When IrCo2Ta (space group I-4m2) is calculated with r²SCAN, the calculated band gap is 0.00 eV.

When ZnCo2Si (space group Cmmm) is calculated with HSE06, the calculated band gap is 0.00 eV.

When Sn3Hf2Sc4N3 (space group C2/c) is calculated with r²SCAN, the calculated band gap is 0.00 eV.

We ran HSEsol on InBNP (space group R3m) and found that its calculated band gap is 0.90 eV.

When Sn4S5 (space group I4/m) (+1.2% biaxial strain in the (110) plane) is calculated with r²SCAN, the calculated band gap is 0.00 eV.

When AuNa2As (space group Cmcm) is calculated with HSE06, the calculated band gap is 0.63 eV.

We ran HSE06 on cubic perovskite calcium zirconium trioxide and found that its calculated band gap is 4.90 eV.

When the Ir5TiSc4 (101) surface (space group P4/mmm) (12.2 Å thick) is calculated with HSE06, the calculated band gap is 0.00 eV.

We ran r²SCAN+rVV10 on ordered WTe0.5Se1.5 (space group Pm) and found that its calculated band gap is 0.00 eV.

When HgLi2SiSe4 (space group I-4) is calculated with HSE06, the calculated band gap is 2.97 eV.

When BaBi (space group P63/mmc) is calculated with r²SCAN, the calculated band gap is 0.00 eV.

We ran HSE06 on a substitutionally disordered alloy of Ge0.929Hf0.071O2 (space group P42/mnm) and found that its calculated band gap is 3.75 eV.